First-principles data

Th4C3N in Pm-3m was studied in DFT-r2SCAN, where its density ρ equals 10.75 g/cm3, its atomisation energy per atom equals 7.19 eV atom⁻¹ and its density of states at the Fermi level equals 0.39 per eV per atom.
Within r²SCAN+rVV10, YOS in I4/mmm is found to have a density ρ of 4.31 g/cm3, a signed distance to the hull of all other phases (positive above) of 77 meV/atom and an atomisation energy per atom of 6.32 eV atom⁻¹.
barium manganese oxide (BaMnO2) in Cmcm was studied in r²SCAN+rVV10, where its density ρ equals 6.03 g/cm3, its atomisation energy per atom equals 5.30 eV atom⁻¹ and its density of states at the Fermi level equals 0.04 per eV per atom.
Within DFT-r2SCAN, Sr6Ni2O9 in I4/m is found to have a density ρ of 5.04 g/cm3, a signed distance to the hull of all other phases (positive above) of 72 meV/atom and an atomisation energy per atom of 5.09 eV atom⁻¹.
intermetallic Rb2Pt2Pb in Ibam was studied in DFT-r2SCAN, where its density ρ equals 7.06 g/cm3, its atomisation energy per atom equals 3.12 eV atom⁻¹ and its density of states at the Fermi level equals 0.45 per eV per atom.
Within DFT-PBE, Ti2WB6 in P6/mmm is found to have a density ρ of 7.40 g/cm3, a signed distance to the hull of all other phases (positive above) of 29 meV/atom, an atomisation energy per atom of 7.07 eV atom⁻¹ and a density of states at the Fermi level of 0.29 per eV per atom.
KLaSn2O6 in I-42m was studied in r²SCAN+rVV10, where its density ρ equals 6.47 g/cm3 and its atomisation energy per atom equals 5.34 eV atom⁻¹.
thallium bromide (Tl5Br13) in F23 was studied in r²SCAN+rVV10, where its density ρ equals 4.86 g/cm3, its signed distance to the hull of all other phases (positive above) equals 156 meV/atom and its atomisation energy per atom equals 2.19 eV atom⁻¹.
SrHgTe2 in R-3m was studied in r²SCAN+rVV10, where its density ρ equals 6.90 g/cm3, its signed distance to the hull of all other phases (positive above) equals 199 meV/atom and its atomisation energy per atom equals 2.82 eV atom⁻¹.
NbPSe in Immm was studied in DFT-PBE, where its density ρ equals 6.36 g/cm3, its signed distance to the hull of all other phases (positive above) equals 56 meV/atom, its atomisation energy per atom equals 5.10 eV atom⁻¹ and its density of states at the Fermi level equals 0.42 per eV per atom.
Within DFT-PBE, Mg3Mn5O12 in P1 is found to have a density ρ of 4.53 g/cm3, a signed distance to the hull of all other phases (positive above) of 3 meV/atom and an atomisation energy per atom of 5.09 eV atom⁻¹.
Within DFT-r2SCAN, copper zirconium sulfide (CuZrS2) in P3m1 is found to have a density ρ of 5.02 g/cm3, a signed distance to the hull of all other phases (positive above) of 163 meV/atom, an atomisation energy per atom of 5.06 eV atom⁻¹ and a density of states at the Fermi level of 0.57 per eV per atom.
Within r²SCAN+U, calcium tungsten oxide (Ca3WO6) in R-3c is found to have a density ρ of 4.88 g/cm3 and a signed distance to the hull of all other phases (positive above) of 58 meV/atom.
Within rev-vdW-DF2, sodium actinium titanium oxide (NaAcTi2O6) in Amm2 is found to have a density ρ of 6.09 g/cm3.
europium iridium boride (EuIr2B) in Fd-3m was studied in DFT-r2SCAN, where its density ρ equals 13.55 g/cm3, its signed distance to the hull of all other phases (positive above) equals 829 meV/atom, its atomisation energy per atom equals 5.54 eV atom⁻¹ and its density of states at the Fermi level equals 0.78 per eV per atom.
cubic Laves phase Co2Y was studied in DFT-r2SCAN, where its density ρ equals 7.44 g/cm3, its atomisation energy per atom equals 4.61 eV atom⁻¹ and its density of states at the Fermi level equals 1.054 per eV per atom.
Within r²SCAN+rVV10, CaGe2P2 in R-3m is found to have a density ρ of 4.03 g/cm3, a signed distance to the hull of all other phases (positive above) of 88 meV/atom, an atomisation energy per atom of 3.99 eV atom⁻¹ and a density of states at the Fermi level of 0.07 per eV per atom.
Within DFT-r2SCAN, nickel phosphide (NiP4) in P2_1 is found to have a density ρ of 3.69 g/cm3, a signed distance to the hull of all other phases (positive above) of 212 meV/atom, an atomisation energy per atom of 3.69 eV atom⁻¹ and a density of states at the Fermi level of 0.02 per eV per atom.
RbSbF4 in P2_1/m was studied in DFT-r2SCAN, where its density ρ equals 4.36 g/cm3, its signed distance to the hull of all other phases (positive above) equals -7 meV/atom and its atomisation energy per atom equals 3.87 eV atom⁻¹.
Ta3V in Fm-3m was studied in DFT-PBEsol, where its density ρ equals 14.86 g/cm3, its avg. NN distance r_NN equals 2.782 Å, its a-axis lattice constant equals 6.426 Å, its average nearest-neighbor distance around V (CN = 8) equals 2.782 Å and its average nearest-neighbor distance around Ta (CN = 8) equals 2.782 Å.
Within DFT-PBE, KAuS in Cmcm is found to have a density ρ of 4.98 g/cm3, a signed distance to the hull of all other phases (positive above) of 10 meV/atom and an atomisation energy per atom of 3.11 eV atom⁻¹.
Within r²SCAN+U+rVV10, calcium iron oxide (CaFeO2) in P-42_1m is found to have a density ρ of 4.21 g/cm3 and a signed distance to the hull of all other phases (positive above) of 31 meV/atom.
When HBO2 (cubic, P-43n) is measured, the density is 2.487 g/cm³ (single crystal). Within DFT-r2SCAN, HBO2 in P21 is found to have a density ρ of 2.62 g/cm3, a signed distance to the hull of all other phases (positive above) of 42 meV/atom and an atomisation energy per atom of 5.52 eV atom⁻¹.
Within r²SCAN+U, chromium niobium oxide (CrNbO4) in Cmcm is found to have a density ρ of 5.34 g/cm3.